Simulation summary

* SnGeSe₃ (P-31m): rev-vdW-DF2 unit cell volume 260.2 Å³, number of atoms in the cell 10